First-principles data

r2SCAN+rVV10 run on cubic Cl6CuK2Yb (#225) finished: μ_0M_s = 0.045 T, Fermi-level spin polarization = -100 %
DFT (r2SCAN) run on monoclinic AlFe3Pd6 (#11) finished: μ_0M_s = 0.91 T, Fermi-level spin polarization = -45 %
r2SCAN+U run on monoclinic Cl5LiPuRb (#15) finished: μ_0M_s = 0.23 T
DFT (r2SCAN) run on monoclinic Cu4La11Si6 (#12) finished: μ_0M_s = 0.011 T, Fermi-level spin polarization = 18 %
r2SCAN+U run on monoclinic Br8LiNpSn2 (#10) finished: μ_0M_s = 0.11 T
DFT (r2SCAN) run on orthorhombic SiY2 (#62) finished: μ_0M_s = 0.28 T, Fermi-level spin polarization = -6 %
r2SCAN+rVV10 run on triclinic C12H28N6NiO6 (#2) finished: μ_0M_s = 0.057 T
DFT (r2SCAN) run on orthorhombic Cu3F8Ge (#21) finished: μ_0M_s = 0.072 T, Fermi-level spin polarization = -100 %
DFT (r2SCAN) run on La2CrC2 (P42/mnm) finished: μ_0M_s = 0.13 T, Fermi-level spin polarization = -1 %
r2SCAN+U run on La2FeCrO6 (P21/c) finished: μ_0M_s = 0.19 T
DFT (r2SCAN) run on η-CFe6Mo6 finished: μ_0M_s = 0.95 T, Fermi-level spin polarization = -1 %
DFT (r2SCAN) run on Co2NiIr (I-4m2) finished: μ_0M_s = 1.37 T, Fermi-level spin polarization = -44 %
DFT (r2SCAN) run on MnCr2Se2S2 (F-43m) finished: μ_0M_s = 0.50 T [measured: MnCr2Se2S2 (spinel, Fd-3m): saturation moment per atom = 0.369 μB (1.5 K, extrapolated to zero field, magnetization)]
DFT (r2SCAN) run on Sc2Fe2GeSiB (Cm) finished: μ_0M_s = 0.012 T, Fermi-level spin polarization = 13 %
DFT (r2SCAN) run on tetragonal ordered W0.5Mo0.5Cr (#123) finished: μ_0M_s = 0.058 T, Fermi-level spin polarization = -18 %
r2SCAN+rVV10 run on anti-CdCl2-type CY2 finished: μ_0M_s = 0.049 T, Fermi-level spin polarization = -6 %
r2SCAN+rVV10 run on monoclinic PaPu2Rb3Se6 (#12) finished: μ_0M_s = 0.37 T, Fermi-level spin polarization = 100 %
DFT (r2SCAN) run on orthorhombic Cu3RhTi2 (#70) finished: μ_0M_s = 0.12 T, Fermi-level spin polarization = 21 %
DFT (r2SCAN) run on cubic MnPdZn2 (#225) finished: μ_0M_s = 0.81 T, Fermi-level spin polarization = -2 %
DFT (r2SCAN) run on cubic Al20Cr2U (#227) finished: μ_0M_s = 0.18 T, Fermi-level spin polarization = 18 %
DFT (r2SCAN) run on Sc4MgAgIn2 (R-3m) finished: μ_0M_s = 0.016 T, Fermi-level spin polarization = 13 %
r2SCAN+U+rVV10 run on CsCrGe2Br8 (P-3) finished: μ_0M_s = 0.095 T
r2SCAN+U run on trigonal Cl9Cs3Li2U (#164) finished: μ_0M_s = 0.052 T
DFT (r2SCAN) run on tetragonal AcB2CoFe (#119) finished: μ_0M_s = 0.036 T, Fermi-level spin polarization = -20 %
DFT (r2SCAN) run on tetragonal AuPd12Pt3 (#123) finished: μ_0M_s = 0.26 T, Fermi-level spin polarization = -44 %
DFT (r2SCAN) run on tetragonal Ag2AsMnS4 (#82) finished: μ_0M_s = 0.26 T
DFT (r2SCAN) run on Ni6ZnAl (P4/mmm) finished: μ_0M_s = 0.31 T, Fermi-level spin polarization = -60 %
r2SCAN+U run on tetragonal Mg30MnO32Ti (#123) finished: μ_0M_s = 0.058 T
r2SCAN+U run on triclinic CeCl8Na2Np (#2) finished: μ_0M_s = 0.16 T
DFT (r2SCAN) run on trigonal CaInIrO6 (#163) finished: μ_0M_s = 0.19 T, Fermi-level spin polarization = 96 %
DFT (r2SCAN) run on orthorhombic Ru2Se2Y7 (#44) finished: μ_0M_s = 0.045 T, Fermi-level spin polarization = -35 %
r2SCAN+U+rVV10 run on monoclinic Cl6CsFeIn (#5) finished: μ_0M_s = 0.16 T